* Rh1 Ru1 Zn1 Zr1 (F-43m): HSEsol unit cell volume (Z = 4) 238.5 Å³
* hexagonal lanthanum oxide: WC unit cell volume (5 atoms) 80.47 Å³, volume per atom 16.09 Å³
* Ca1 Ge2 Mg2 (I4/mmm): DFT-r2SCAN unit cell volume 221.4 Å³, number of formula units Z 2, volume per atom 22.14 Å³
* TiTaGaC (R3m): DFT-r2SCAN unit cell volume (hexagonal axes, 12 atoms) 165.7 Å³
* ordered In0.5Ga0.25Al0.25As (Pm): DFT-PBEsol unit cell volume 203.1 Å³, number of atoms in the cell 8
* HfNbO4 (P-4m2): DFT-PBEsol unit cell volume (Z = 1) 63.44 Å³
* Ge1 O8 Sn3 (Cmmm): MACE-MPA-0+D3(BJ) (machine-learned potential) unit cell volume 278.9 Å³, number of formula units Z 2, volume per atom 11.62 Å³
* Al1 In7 N3 Sb5 (P3m1): DFT-PBEsol unit cell volume (16 atoms) 415.6 Å³, volume per atom 25.98 Å³